Simulation summary

orthorhombic VAl (Cmcm, no. 63); r²SCAN; cell volume (8 atoms): 113.6 Å³
Ca2OPo (P4/nmm); r²SCAN; cell volume (8 atoms): 191.9 Å³
cubic Zn7Ga (Fm-3m, no. 225); r²SCAN; cell volume: 470.7 Å³; number of atoms in the cell: 32
monoclinic BiSbS2Te (P2/m, no. 10); PET-OMAD-S+D3(BJ) (machine-learned potential); cell volume (Z = 2): 255.6 Å³
monoclinic CuAlTeS (Cc, no. 9); HSE; cell volume (Z = 4): 364.3 Å³
monoclinic MoRu6 (C2/m, no. 12); GGA-PBEsol; cell volume: 191.2 Å³; number of atoms in the cell: 14
cubic Ti6In2C (Fm-3m, no. 225); r²SCAN; cell volume: 600.3 Å³; number of formula units Z: 4; volume per atom: 16.68 Å³
cubic ordered AgBr0.25Cl0.75 (Pm-3m, no. 221); r²SCAN; cell volume (8 atoms): 176.6 Å³; volume per atom: 22.08 Å³
monoclinic HfSn4S8Se2 (C2/m, no. 12); r²SCAN+D3(BJ); cell volume (Z = 2): 710.1 Å³
cubic Mn2WSi (Fm-3m, no. 225); r²SCAN; cell volume (Z = 4): 190.1 Å³
trigonal CdZn2TeSe2 (P3m1, no. 156); Stillinger-Weber (force field); cell volume (6 atoms): 157.5 Å³
tetragonal Ti2SiO6 (P4_2/mnm, no. 136); r²SCAN; cell volume: 170.8 Å³; number of formula units Z: 2
hexagonal lutecium (P6_3/mmc, no. 194); GGA-PBEsol; cell volume: 55.05 Å³; number of atoms in the cell: 2; volume per atom: 27.52 Å³
orthorhombic W3Co3Pt2 (Pmm2, no. 25); EAM (force field); cell volume (Z = 1): 119.4 Å³
monoclinic KBiF4 (P2_1/m, no. 11); r²SCAN; cell volume: 182.2 Å³; number of formula units Z: 2
MgLaScO4 (I4mm); MACE-MPA-0+D3(BJ) (machine-learned potential); cell volume: 171.8 Å³; number of atoms in the cell: 14
Ba2MgS2Cl2 (I4/mmm); r²SCAN0; cell volume: 386.5 Å³; number of atoms in the cell: 14
hexagonal CsLiS (P-6m2, no. 187); GGA-PBEsol; cell volume (3 atoms): 79.28 Å³; volume per atom: 26.43 Å³
MoSnS4 (P-4m2); MACE-MPA-0 (machine-learned potential) (remark: doubtful); cell volume: 117.5 Å³; number of formula units Z: 1
orthorhombic Sr2ZrTiO6 (Pmm2, no. 25); r²SCAN; cell volume: 133.0 Å³; number of formula units Z: 1; volume per atom: 13.30 Å³
tetragonal cuprous sulfide; vdW-DF3-opt1; cell volume (12 atoms): 170.9 Å³
Hg2BiBr (R-3m); MACE-MPA-0 (machine-learned potential); cell volume (hexagonal axes): 369.0 Å³; number of atoms in the cell: 12; volume per atom: 30.75 Å³
trigonal Cd3HgS2Te2 (P3m1, no. 156); Stillinger-Weber (force field); cell volume (8 atoms): 232.5 Å³; volume per atom: 29.07 Å³
tetragonal lanthanum orthovanadate (I4_1/a, no. 88); GGA-PBEsol; cell volume (Z = 4): 316.4 Å³
tetragonal CaMg2 (I4/mmm, no. 139); DFT-LDA; cell volume (Z = 2): 158.0 Å³; volume per atom: 26.34 Å³
hexagonal KZnSb (P6_3/mmc, no. 194); DFT-LDA; cell volume (Z = 2): 172.0 Å³; volume per atom: 28.66 Å³
orthorhombic HfTaP (Pnma, no. 62); r²SCAN; cell volume (Z = 4): 199.3 Å³
CaGa4O7 (C2/c); HSE; cell volume (Z = 4): 653.3 Å³
trigonal TiSi2C2Sn (P3m1, no. 156); GGA-PBEsol; cell volume: 84.93 Å³; number of formula units Z: 1
4H-cadmium(II) iodide; PET-OMat-S+D3(BJ) (machine-learned potential); cell volume (6 atoms): 214.4 Å³; volume per atom: 35.73 Å³
Rb2NaUCl8 (P2/m); r²SCAN+U; cell volume: 444.6 Å³; number of formula units Z: 1
rhombohedral BiSbSTe2 (R3m, no. 160); r²SCAN+rVV10; cell volume (hexagonal axes): 464.1 Å³; number of formula units Z: 3